Computed values

Crystal, Symmetry, Case, Functional, Remark, Result, experimental value
Cs3Pb2Cl9, P-3m1, -, r2SCAN+rVV10, -, spectral position of the reflectivity minimum 520 nm; reflectance at the dip 7 %, -
chalcopyrite InAgTe2, -, Ni atom occupying an In lattice site (Ni_In), r2SCAN+rVV10 with HSE06 band edges, -, charge-state transition level (0/-1) referenced to the VBM 0.38 eV; charge-state transition level (0/-1) under the CBM 0.61 eV, -
wolframite-type NbScO4, No. 13, Mg atom occupying a Sc lattice site (Mg_Sc), DD-RSH-CAM, further charges may be stable, "zero-phonon line energy E_ZPL for capture of an electron by the defect with charge 0 4.45 eV; relaxation energy for electron capture in charge state 0 1.68 eV; average phonon energy for electron capture in charge state 0 56 meV; HR factor S, lower limit (e⁻ capture, charge state 0) 30.0; classical energy barrier to non-radiative electron capture by the defect in charge state 0 1.13 eV; luminescence band maximum for radiative capture of an electron by the defect with charge 0 2.76 eV", -
ordered Ba0.25Ca0.75Au, No. 123, -, r2SCAN meta-GGA, -, C_abs/V of a small sphere in water (400–700 nm) 32 μm²/μm³; C_abs/V of a small sphere in water (700–1350 nm) 8.5 μm²/μm³, -
Li2Cu, P4/mmm, -, MACE-MPA-0 (machine-learned potential), -, lowest ω_opt(Γ) (< 0 if imaginary) 64.92 cm-1, -
Na3SF, No. 221, -, TM, -, optical absorption threshold at 10 per micron 3.634 eV; optical reflectivity at a wavelength of 589 nm 10.94 %; n(589 nm) 1.989; optical extinction coefficient at a wavelength of 589 nm 0.000; n(193 nm) 2.129; optical extinction coefficient at a wavelength of 193 nm 1.635, -
CuGd3O6, No. 2, temperature: 300, Boltzmann equation in r2SCAN+U, without scattering by spins, "r2SCAN+U direction-averaged lattice thermal conductivity κ_L at room temperature 3.45 W/mK; κ_lat along the lowest-conductivity axis (T = 300 K, BTE, r²SCAN+U) 3.04 W/mK; κ_lat anisotropy ratio (max/min) at room temperature from BTE calculations using r2SCAN with a Hubbard U correction 1.27", -
CuHf2Si4, No. 63, "(001) face, top layer CuHf2Si4, then CuHf2Si4", r2SCAN meta-GGA, -, vacuum work function 4.41 eV, -
tetragonal PtS, -, -, HISS, -, calculated energy gap 2.31 eV, "optical gap 0.8 eV (tetragonal, B17, polycrystal)"
Sc4PSe3, I4/mmm, -, r2SCAN meta-GGA, -, mean atomic volume 20.0 Å³/atom, -
Sr3MoO6, P21/c, -, HSE06 hybrid DFT, -, ΔH_f -2.64 eV per atom, -
CaCs6Cl8, No. 148, -, r2SCAN+rVV10, -, magnitude of e²qQ/h at the Ca site 0.286 MHz; frequency of the uppermost Ca NQR line 0.061 MHz, -